Computed values

Formula	Space group	Method	Bulk modulus [GPa]
Ni5O8	R-3m, No. 166	r2SCAN+U	131